[DFT-r2SCAN] HfZnSi₂ (hafnium zinc silicide) in P4₂/mmc: unit cell volume = 124.2 Å³, number of atoms in the cell = 8
[DFT-r2SCAN] WMoGaB₂ (tungsten molybdenum gallium boride) in Pmmn: unit cell volume = 110.8 Å³, number of formula units Z = 2